First-principles data

SevenNet-0 (machine-learned potential) gives CrAl$_{3}$Ga (R$\bar{3}$m) a cell volume (hexagonal axes) of 267.4 Å³, a number of atoms in the cell of 15 and a volume per atom of 17.83 Å³.
HSEsol predicts that FePd$_{7}$ (I4/mmm) has a cell volume of 227.7 Å³ and a number of formula units Z of 2.
MACE-MPA-0 (machine-learned potential) predicts that TiMoSi$_{4}$ (P2/c) has a cell volume of 166.2 Å³, a number of formula units Z of 2 and a volume per atom of 13.85 Å³.
DFT-r2SCAN gives Pt2Mo-type MoNi$_{2}$ a cell volume of 72.24 Å³, a number of formula units Z of 2 and a volume per atom of 12.04 Å³.
r2SCAN+U predicts that Ba$_{2}$NiPtO$_{6}$ (P$\bar{3}$m1) has a cell volume (10 atoms) of 143.1 Å³ and a volume per atom of 14.31 Å³.
DFT-PBEsol predicts that InGa$_{3}$N$_{4}$ (P3m1) has a cell volume of 98.84 Å³ and a number of atoms in the cell of 8.
DFT-r2SCAN gives La$_{3}$Rh$_{2}$Pt (P6$_{3}$/mcm) a cell volume (Z = 2) of 305.3 Å³.
PET-MAD-S 1.6 (machine-learned potential) gives Cs2AgInCl6 double perovskite (Fm-3m) a cell volume of 1164 Å³ and a number of atoms in the cell of 40.
DFT-r2SCAN predicts that CdSbAsO$_{6}$ (P$\bar{3}$1c) has a cell volume (Z = 2) of 215.1 Å³.
EAM (force field) predicts that MoAl (P4/mmm) has a cell volume (Z = 1) of 34.72 Å³.
CHGNet 0.3.0 (machine-learned potential) gives zinc-blende GaAs (F-43m) a cell volume (8 atoms) of 189.9 Å³.
DFT-PBE gives AgZnPS$_{4}$ (I$\bar{4}$) a cell volume (Z = 2) of 298.6 Å³.
DFT-r2SCAN predicts that BaAgGe (R32) has a cell volume (hexagonal axes, 27 atoms) of 746.0 Å³.
PET-OMAD-S+D3(BJ) (machine-learned potential) gives Al$_{3}$In$_{3}$PAs$_{5}$ (P1) a cell volume (Z = 1) of 289.9 Å³ and a volume per atom of 24.16 Å³.
DFT-PBEsol predicts that Sr2CdBiSb (Cmc21) has a cell volume (20 atoms) of 664.2 Å³.
r2SCAN+U predicts that Tl$_{2}$Mn$_{3}$O$_{8}$ (C2/m) has a cell volume of 314.6 Å³, a number of formula units Z of 2 and a volume per atom of 12.10 Å³.